Calculated properties

Within DFT-r2SCAN, Cu4ScS4 (I-42m) is found to have a formation energy per atom of -0.69 eV per atom.
Within r2SCAN+D4, TaSe (R3̄m) is found to have a formation energy per atom of -0.69 eV per atom.
PbCd₅Te₆ (R3) was studied in PET-OMAD-S (machine-learned potential), where its formation energy per atom equals -0.32 eV per atom.
Within DFT-r2SCAN, Lu2Mo2C3 (C2/m) is found to have a formation energy per atom of -0.45 eV per atom.
Within DFT-r2SCAN, NbV₂W₃Mo₆ (Cmmm) is found to have a formation energy per atom of -0.06 eV per atom.
Within DFT-r2SCAN, Ba₃LaO₄ (I4/mmm) is found to have a formation energy per atom of -2.82 eV per atom.
Within DFT-r2SCAN, MgHgZn₂O₄ (Pmm2) is found to have a formation energy per atom of -1.56 eV per atom.
Ca3Ac2Sb3O14 (C2/m) was studied in DFT-r2SCAN, where its formation energy per atom equals -2.58 eV per atom.
Within r2SCAN+D3(BJ)-ATM, CdZnSSe (Cm) (remark: doubtful: it includes the strain energy of another functional's geometry) is found to have a formation energy per atom of -0.83 eV per atom.
Within DFT-r2SCAN, Hf₃IrSi₃ (C2/m) is found to have a formation energy per atom of -0.94 eV per atom.
SrLaPd₅Ge₂ (P4/mmm) was studied in DFT-r2SCAN, where its formation energy per atom equals -0.72 eV per atom.
Y₃Ga₃AlGe₂ (P6̄2m) was studied in DFT-r2SCAN, where its formation energy per atom equals -0.63 eV per atom.
Na3Ce3PaS8 (R-3m) was studied in r2SCAN+rVV10, where its formation energy per atom equals -2.02 eV per atom.
TiMo₂VSi₄ (Pmm2) was studied in DFT-HSE06 (remark: doubtful: it includes the strain energy of another functional's geometry), where its formation energy per atom equals -0.35 eV per atom.
MoMn2Al5 (I4/mmm) was studied in SevenNet-l3i5 (machine-learned potential), where its formation energy per atom equals -0.32 eV per atom.
Within PET-MAD-S 1.6+D3(BJ) (machine-learned potential), MgCdHg2S4 (R3m) is found to have a formation energy per atom of -0.77 eV per atom.